DFT results

Compound & Symmetry & System & Theory & Result \\
\hline
Nb$_2$MoO$_8$ (niobium molybdenum oxide) & #1 & electron carriers & HSE06+SOC & max. power factor/τ (T = 300 K) 4.0 ×10¹⁰ W/(m K² s); max. power factor/τ (T = 600 K) 14 ×10¹⁰ W/(m K² s); max. power factor/τ (T = 900 K) 29 ×10¹⁰ W/(m K² s) \\
CaPaF$_6$ (calcium protactinium fluoride) & #225 & - & r2SCAN & E above hull 46 meV atom⁻¹; E$_{coh}$ 5.85 eV atom⁻¹; crystallographic density D$_x$ 3.62 g cm⁻³; SOC-corrected formation energy -4.131 eV atom⁻¹ \\